Computed values

## NaLiTe(001) surface in Pnma, film thickness 8.3 Å
TASK results
VBM depth below vacuum: 4.00 eV